Computed values

## monoclinic Ba3Pu2MoO9 in Pc
r²SCAN+U results
sizes of spin moments (with spin-orbit coupling, Pu): 3.34 μB
sizes of spin moments (with spin-orbit coupling, Mo): 1.08 μB
net spin moment (with spin-orbit coupling): 5.70 μB per formula unit

## orthorhombic Pu3O8 in Cmc2_1
r²SCAN+U results
sizes of spin moments (with spin-orbit coupling, O): 0.12 μB

## RaSrAm2O6 in P21/m
r2SCAN results
sizes of spin moments (with spin-orbit coupling, Am): 4.40 μB

## FeRh4Pt5 in Pmmm
r2SCAN results
sizes of spin moments (with spin-orbit coupling, Fe): 3.38 μB
net spin moment (with spin-orbit coupling): 4.77 μB per formula unit

## tetragonal TaMnRh2 in I4/mmm
r2SCAN results
sizes of spin moments (with spin-orbit coupling, Mn): 3.97 μB

## triclinic Bi6FeNb3O18 in P1
r²SCAN+U results
sizes of spin moments (with spin-orbit coupling, Fe): 3.87 μB

## tetragonal Fr2TaAt6 in I4/mmm
r²SCAN+rVV10 results
sizes of spin moments (with spin-orbit coupling, Ta): 0.70 μB

## triclinic Na2TlCu2Cl6 in P-1
r²SCAN+rVV10 results
sizes of spin moments (with spin-orbit coupling, Cu): 0.33 μB
net spin moment (with spin-orbit coupling): 0.99 μB per formula unit

## monoclinic NaPb2CeS4 in P2/m
r²SCAN+rVV10 results
sizes of spin moments (with spin-orbit coupling, Ce): 0.94 μB

## Na2SrPaS4 in I-4m2
r²SCAN+rVV10 results
sizes of spin moments (with spin-orbit coupling, Pa): 0.81 μB

## monoclinic MgPtCm2O6 in P2_1/c
r2SCAN results
sizes of spin moments (with spin-orbit coupling, Cm): 6.20 μB

## hexagonal TiRhSn in P-62m
r2SCAN results
sizes of spin moments (with spin-orbit coupling, Ti): 0.46 μB
net spin moment (with spin-orbit coupling): 0.32 μB per formula unit

## tetragonal Sr2NiPt4Sn3 in P-4m2
r2SCAN results
sizes of spin moments (with spin-orbit coupling, Ni): 0.81 μB

## tetragonal ScMn2Sn2 in I4/mmm
r2SCAN results
sizes of spin moments (with spin-orbit coupling, Mn): 3.91 μB
net spin moment (with spin-orbit coupling): 7.63 μB per formula unit

## monoclinic Mg2FeTaO6 in P2_1/m
r²SCAN+U results
sizes of spin moments (with spin-orbit coupling, Fe): 4.01 μB

## monoclinic Mn2Pd6Pt in C2/m
r2SCAN results
sizes of spin moments (with spin-orbit coupling, Mn): 4.14 μB